Computed values

diamond cubic Si in Fd-3m, Bi–vacancy pair (BiSi–VSi) / HSE06 hybrid DFT (remark: the host may rearrange around v_Si(-2)) / pairing energy (Fermi level at the conduction band minimum, positive = bound) 2.10 eV
β-Si3N4 in P63/m, Al on Si's site next to Mg on Si's site / r2SCAN meta-GGA / pairing energy ((Al_Si–Mg_Si)′ from Al_Si^{×} + Mg_Si′, positive = bound) 0.11 eV / pairing energy ((Al_Si–Mg_Si)′′ from Al_Si′ + Mg_Si′, positive = bound) -0.36 eV / pairing energy ((Al_Si–Mg_Si)′′′ from Al_Si′ + Mg_Si′′, positive = bound) -1.44 eV
polar orthorhombic HfO2 in Pca21, Mg-Ta pair (MgHf–TaHf) / PBE0 (remark: some electrons of Mg_Hf–Ta_Hf(-6) may be the host's own; Mg_Hf–Ta_Hf(-6) may not be converged; some electrons of Ta_Hf(-4) may be the host's own) / pairing energy ((Mg_Hf–Ta_Hf)′′′′′′ from Mg_Hf′′ + Ta_Hf′′′′, positive = bound) -1.04 eV
monoclinic ZrO2 in P21/c, Ga on Zr's site next to Ga on Zr's site / PBE0 / pairing energy ((Ga_Zr–Ga_Zr)^{×} from Ga_Zr^{×} + Ga_Zr^{×}, positive = bound) 1.60 eV
InGaZnO4 in P2/m, Sn-vacancy pair (SnGa–VO), ordered arrangement of the alloy atoms / HSE06 hybrid DFT / pairing energy ((Sn_Ga–V_O)^{•••} from Sn_Ga^{•} + V_O^{••}, positive = bound) -1.62 eV / pairing energy ((Sn_Ga–V_O)^{•} from Sn_Ga^{•} + V_O^{×}, positive = bound) 1.22 eV
theta-Al2O3, Mg-vacancy pair (MgAl–VAl) / PBE0 (remark: Mg_Al–v_Al(-3) may not be converged; Mg_Al–v_Al can rearrange into a lower defect) / pairing energy ((Mg_Al–V_Al)′′′ from Mg_Al′ + V_Al′′, positive = bound) -0.54 eV
ordered Hf0.5Zr0.5O2 in Pc, Y-H pair (Y_Zr–H_i), ordered arrangement of the alloy atoms / HSE06 hybrid DFT (remark: the host may rearrange around Y_Zr(+1)) / pairing energy (Fermi level at the host's own trapped hole's level, positive = bound) 0.02 eV
wurtzite GaN in P63mc, B-Fe pair (BGa–FeGa) / HSE06 hybrid DFT / pairing energy ((B_Ga–Fe_Ga)^{•} from B_Ga^{•} + Fe_Ga^{×}, positive = bound) 0.22 eV / pairing energy ((B_Ga–Fe_Ga)^{×} from B_Ga^{×} + Fe_Ga^{×}, positive = bound) 0.03 eV / pairing energy ((B_Ga–Fe_Ga)′ from B_Ga^{×} + Fe_Ga′, positive = bound) 0.19 eV
α-quartz SiO2 in P3221, C on O's site next to interstitial Cu / PBE0 / pairing energy ((C_O–Cu_i)^{••} from C_O^{•} + Cu_i^{•}, positive = bound) 0.26 eV / pairing energy ((C_O–Cu_i)^{•} from C_O^{×} + Cu_i^{•}, positive = bound) 0.99 eV / pairing energy ((C_O–Cu_i)^{×} from C_O′ + Cu_i^{•}, positive = bound) 2.98 eV / pairing energy ((C_O–Cu_i)′ from C_O′′ + Cu_i^{•}, positive = bound) 3.39 eV
cubic Y2O3 in Ia-3, Hf on Y's site next to a vacancy of Y / HSE06 hybrid DFT / pairing energy ((Hf_Y–V_Y)′′ from Hf_Y^{•} + V_Y′′′, positive = bound) 1.05 eV
3C-SiC, Al-B pair (AlSi–BC) / HSE06 hybrid DFT (remark: Al_Si(0) may not be converged) / pairing energy (Fermi level at the valence band maximum, positive = bound) 0.94 eV / pairing energy (neutral defects, positive = bound) 1.11 eV
monoclinic Ga2O3, Mg-Zn pair (MgGa–ZnGa) / PBE0 / pairing energy ((Mg_Ga–Zn_Ga)^{×} from Mg_Ga^{×} + Zn_Ga^{×}, positive = bound) 0.38 eV / pairing energy ((Mg_Ga–Zn_Ga)′ from Mg_Ga′ + Zn_Ga^{×}, positive = bound) 0.19 eV / pairing energy ((Mg_Ga–Zn_Ga)′′ from Mg_Ga′ + Zn_Ga′, positive = bound) -0.43 eV
diamond-cubic Ge in Fd-3m, Al-Ga pair (AlGe–GaGe) / HSE06 hybrid DFT / pairing energy ((Al_Ge–Ga_Ge)′′ from Al_Ge′ + Ga_Ge′, positive = bound) -0.63 eV